Within r²SCAN+SOC, holes in Bi2O3 in P21/c is found to have a Seebeck coefficient at 300 K and a carrier concentration of 1e+18 cm⁻³ of 629 μV K⁻¹, a Seebeck coefficient at 300 K and a carrier concentration of 1e+19 cm⁻³ of 432 μV K⁻¹, a Seebeck coefficient at 300 K and a carrier concentration of 1e+20 cm⁻³ of 238 μV K⁻¹ and a Seebeck coefficient at 300 K and a carrier concentration of 1e+21 cm⁻³ of 65 μV K⁻¹. Within HSE06+SOC, holes in cotunnite HfO2 in Pnma is found to have a Seebeck coefficient at 300 K and a carrier concentration of 1e+18 cm⁻³ of 594 μV K⁻¹, a Seebeck coefficient at 300 K and a carrier concentration of 1e+19 cm⁻³ of 400 μV K⁻¹, a Seebeck coefficient at 300 K and a carrier concentration of 1e+20 cm⁻³ of 233 μV K⁻¹ and a Seebeck coefficient at 300 K and a carrier concentration of 1e+21 cm⁻³ of 127 μV K⁻¹. Electrons in the conduction band of tetragonal Ca11O18SSi4 in I4/mmm was studied in HSE06+SOC, where its Seebeck coefficient at 300 K and a carrier concentration of 1e+18 cm⁻³ equals -389 μV K⁻¹, its Seebeck coefficient at 300 K and a carrier concentration of 1e+19 cm⁻³ equals -200 μV K⁻¹ and its Seebeck coefficient at 300 K and a carrier concentration of 1e+20 cm⁻³ equals -63 μV K⁻¹. Within HSE06+SOC, p-type conduction in trigonal Sr3MgTa2O9 (strontium magnesium tantalate) in P-3m1 is found to have a Seebeck coefficient at 300 K and a carrier concentration of 1e+18 cm⁻³ of 715 μV K⁻¹, a Seebeck coefficient at 300 K and a carrier concentration of 1e+19 cm⁻³ of 517 μV K⁻¹, a Seebeck coefficient at 300 K and a carrier concentration of 1e+20 cm⁻³ of 321 μV K⁻¹ and a Seebeck coefficient at 300 K and a carrier concentration of 1e+21 cm⁻³ of 146 μV K⁻¹.